First-principles data

Task: estimate the r²SCAN result for EuAu₂AlSi [P4/nmm].
Answer: modulus of the aluminum nuclear quadrupole coupling e²Qq/h 1.45 MHz, highest NQR transition frequency for Al 0.436 MHz, main component Vzz of the EFG tensor at Si 0.58 ×10²¹ V/m² and Si quadrupolar asymmetry parameter ηQ 0.00